Computed values

Al8 As3 Sr14 (No. 148) | r²SCAN | nearest neighbours (Al–Al): 2.66 Å | nearest neighbours (Sr–As): 3.21 Å | nearest neighbours (Sr–Al): 3.31 Å
ScNi4Al (F-43m) | r²SCAN | nearest neighbours (Ni–Ni): 2.35 Å | nearest neighbours (Ni–Al): 2.78 Å | nearest neighbours (Sc–Ni): 2.78 Å
Br1 Cl1 Eu2 F2 (No. 99) | r²SCAN | nearest neighbours (Eu–F): 2.49 Å | nearest neighbours (Eu–Cl): 3.10 Å | nearest neighbours (Eu–Br): 3.16 Å
Ir2MoAl (P4/mmm) | r²SCAN | nearest neighbours (Ir–Al): 2.58 Å | nearest neighbours (Ir–Mo): 2.75 Å
Ni1 Pt2 Si2 (No. 2) | r²SCAN | nearest neighbours (Ni–Si): 2.36 Å | nearest neighbours (Pt–Si): 2.43 Å
Cs1 Se2 Y1 (No. 194) | r2SCAN+rVV10 | nearest neighbours (Y–Se): 2.89 Å | nearest neighbours (Cs–Se): 3.56 Å
Br6 In1 K1 Sr1 (No. 163) | r2SCAN+rVV10 | nearest neighbours (In–Br): 2.69 Å | nearest neighbours (Sr–Br): 3.04 Å | nearest neighbours (K–Br): 3.23 Å
Fr2MnI5 (I4mm) | r2SCAN+U+rVV10 | nearest neighbours (Mn–I): 2.74 Å | nearest neighbours (Fr–I): 4.01 Å
Ce1 Ge1 H1 Ir1 (No. 187) | r²SCAN | nearest neighbours (Ir–H): 1.85 Å | nearest neighbours (Ce–H): 2.55 Å | nearest neighbours (Ir–Ge): 2.55 Å
Ca1 P1 Pd1 (No. 187) | r²SCAN | nearest neighbours (Pd–P): 2.35 Å | nearest neighbours (Ca–Pd): 3.13 Å
As1 Mg2 Rh2 (No. 127) | r²SCAN | nearest neighbours (Rh–As): 2.38 Å | nearest neighbours (Mg–Rh): 2.68 Å
LaMnAgSi2 (I-4m2) | r²SCAN | nearest neighbours (Si–Si): 2.41 Å | nearest neighbours (Ag–Si): 2.58 Å | nearest neighbours (Mn–Si): 2.58 Å | nearest neighbours (La–Si): 3.25 Å